r2SCAN with spin–orbit coupling run on Mg2Cd3Se5 (I-4m2) finished: valence-band spin-orbit splitting ΔSO = 0.35 eV, spin-splitting energy ΔE (VB) = 0.00 meV, spin-splitting energy ΔE (CB) = 0.00 meV
r2SCAN with spin–orbit coupling run on Ba5Sb2O2 (P4/mmm) finished: valence-band spin-orbit splitting ΔSO = 0.52 eV, spin-splitting energy ΔE (VB) = 0.00 meV, α (VB spin splitting) = 0.00 eV Å, spin-splitting energy ΔE (CB) = 0.00 meV, linear spin-splitting coefficient of the conduction band = 0.00 eV Å